First-principles data

kermesite (antimony oxysulfide) (P-1, No. 2) by r2SCAN+D4 => unit cell volume 450.0 Å³, number of formula units Z 4, volume per atom 22.50 Å³
V2ScYSi4S4 (I4mm, No. 107) by SevenNet-0 (machine-learned potential) => unit cell volume (24 atoms) 401.4 Å³
AlGaIn2O6 (R3, No. 146) by SevenNet-l3i5 (machine-learned potential) => unit cell volume (hexagonal axes) 337.6 Å³, number of formula units Z 3
Mg5Se3Te2 (Imm2) by PBEsol+D3(BJ) => unit cell volume 570.9 Å³, number of atoms in the cell 20
Cu3GdO3 (R-3c, No. 167) by r2SCAN meta-GGA => unit cell volume (hexagonal axes) 559.4 Å³, number of atoms in the cell 42
lithium hexafluorophosphate (LiPF6) (P-31c, No. 163) by r2SCAN meta-GGA => unit cell volume 162.9 Å³, number of formula units Z 2
Mn2HfAs2 (I4/mmm, No. 139) by vdW-DF3-opt2 => unit cell volume 147.3 Å³, number of atoms in the cell 10
Ru3RhAl8 (Immm) by SevenNet-l3i5 (machine-learned potential) => unit cell volume 338.8 Å³, number of formula units Z 2
NbP3 (Pnma, No. 62) by DFT (PBEsol) => unit cell volume 272.8 Å³, number of formula units Z 4, volume per atom 17.05 Å³
IrRh2Ni2 (C2/m, No. 12) by r2SCAN+rVV10 => unit cell volume (10 atoms) 124.8 Å³, volume per atom 12.48 Å³
ordered Zr1.5Ti0.5N (Amm2, No. 38) by r2SCAN meta-GGA => unit cell volume 181.9 Å³, number of atoms in the cell 12, volume per atom 15.16 Å³
Al8HfSc3 (R3m, No. 160) by r2SCAN meta-GGA => unit cell volume (hexagonal axes, 36 atoms) 637.9 Å³
GaPd5Zr (P4/mmm, No. 123) by SevenNet-0 (machine-learned potential) => unit cell volume 117.9 Å³, number of formula units Z 1, volume per atom 16.85 Å³
Be4ZrN4 (I4/m) by r2SCAN meta-GGA => unit cell volume (Z = 2) 142.0 Å³
Ti2SiCrC4 (P3m1, No. 156) by MACE-MPA-0 (machine-learned potential) => unit cell volume (8 atoms) 93.68 Å³
Ca4RhIn3 (Pmm2) by DFT (PBEsol) (remark: doubtful: it relaxed to a cell whose proportions differ from the given one's by over 8%) => unit cell volume 218.1 Å³, number of formula units Z 1
Ag4Pd4Mg (I4/mmm, No. 139) by EAM (force field) => unit cell volume 295.9 Å³, number of formula units Z 2
TiNi2Cd3 (Fd-3m) by r2SCAN meta-GGA => unit cell volume 1539 Å³, number of formula units Z 16
GaCsH3 (P-1, No. 2) by r2SCAN meta-GGA => unit cell volume (10 atoms) 198.5 Å³
HgCa8Ge15O40 (Cm, No. 8) by HSEsol => unit cell volume 1377 Å³, number of formula units Z 2
NiMoAs (P-62m, No. 189) by r2SCAN meta-GGA => unit cell volume 120.2 Å³, number of atoms in the cell 9
Zr2CuO5 (P-1, No. 2) by r2SCAN+U+rVV10 => unit cell volume (Z = 4) 366.7 Å³
rutile VO2 (P42/mnm) by MACE-MPA-0 (machine-learned potential) => unit cell volume 62.04 Å³, number of atoms in the cell 6, volume per atom 10.34 Å³
TiZrHfTeS5 (P1, No. 1) by rVV10 => unit cell volume 213.6 Å³, number of atoms in the cell 9